Simulation summary

Crystal & Functional & Remark & Vibrational entropy (300 K) [k_B per atom] & Zero-point energy per atom [meV per atom] \\
\hline
Ni$_{60}$B$_{40}$ glass & r2SCAN & a learned potential made the glass & 2.56 & 60.6 \\
85SiO$_{2}$–15TiO$_{2}$ glass (mol%) & r²SCAN+rVV10 & a learned potential made the glass & 1.78 & 101 \\
Si$_{0.58}$B$_{0.21}$Ca$_{0.21}$O$_{1.045}$N$_{0.427}$ glass & r²SCAN+rVV10 & a learned potential made the glass & 1.66 & 104 \\
78ZnO–22SnO$_{2}$ glass (mol%) & r²SCAN+rVV10 & a learned potential made the glass & 2.71 & 60.3 \\
non-crystalline Ni$_{63}$Si$_{20}$B$_{17}$ & r2SCAN & a learned potential made the glass & 2.95 & 50.7 \\
non-crystalline Fe$_{53}$Co$_{33}$Y$_{14}$ & r2SCAN & a learned potential made the glass & 3.84 & 33.5 \\
amorphous Nb63Ti37 oxide & r²SCAN+rVV10 & a learned potential made the glass & 2.25 & 72.8 \\
85.7HfO$_{2}$–14.3Lu$_{2}$O$_{3}$ glass (mol%) & r²SCAN+rVV10 & a learned potential made the glass & 2.57 & 64.9 \\
93HfO$_{2}$–7ZrO$_{2}$ glass (mol%) & r²SCAN+rVV10 & a learned potential made the glass & 2.43 & 67.6 \\
amorphous Sb38As20Te42 & r²SCAN+rVV10 & a learned potential made the glass & 5.79 & 19.0 \\
Al$_{0.64}$B$_{0.21}$Zr$_{0.15}$O$_{1.266}$N$_{0.206}$ glass & r²SCAN+rVV10 & a learned potential made the glass & 1.62 & 95.8 \\
SiO$_{1.172}$N$_{0.552}$ glass & r²SCAN+rVV10 & a learned potential made the glass & 1.46 & 107 \\